Simulation summary

[r2SCAN+rVV10] Mg2GeSe4 [I-42m], 600 K: median phonon mean free path for heat conduction = 16 nm, median group velocity of heat-carrying phonons = 1.8 km/s, median lifetime of heat-carrying phonons = 8.3 ps